Computed values

Formula & Space group & Functional & Result \\
\hline
NiPO₄ & C2 & r2SCAN+U & average Bader volume of Ni 10.1 Å^3; average Bader volume of P 2.7 Å^3; average Bader volume of O 15.3 Å^3 \\
ScSb₃S₆ & P2₁/m & r2SCAN+rVV10 & average Bader volume of Sc 10.6 Å^3; average Bader volume of Sb 22.9 Å^3; average Bader volume of S 25.8 Å^3 \\
SrAg₄Sn & F4̄3m & r²SCAN & average Bader volume of Sr 18.1 Å^3; average Bader volume of Ag 20.4 Å^3; average Bader volume of Sn 29.3 Å^3 \\
SrPdAg3 & P21/m & r²SCAN & average Bader volume of Sr 18.7 Å^3; average Bader volume of Pd 22.4 Å^3; average Bader volume of Ag 21.6 Å^3 \\
Tl₃PmY₂S₆ & C2/m & r2SCAN+rVV10 & average Bader volume of Tl 29.6 Å^3; average Bader volume of Pm 18.3 Å^3; average Bader volume of Y 14.5 Å^3; average Bader volume of S 29.8 Å^3 \\
C17H16OS & P-1 & r2SCAN+rVV10 & average Bader volume of C 10.2 Å^3; average Bader volume of H 6.5 Å^3; average Bader volume of O 17.9 Å^3; average Bader volume of S 26.0 Å^3 \\
Zr2TeSe2 & Immm & r2SCAN+rVV10 & average Bader volume of Zr 14.6 Å^3; average Bader volume of Te 36.5 Å^3; average Bader volume of Se 29.2 Å^3 \\
K₄Pa₃ZrTe₈ & R3̄m & r2SCAN+rVV10 & average Bader volume of K 22.0 Å^3; average Bader volume of Pa 24.3 Å^3; average Bader volume of Zr 18.0 Å^3; average Bader volume of Te 46.3 Å^3 \\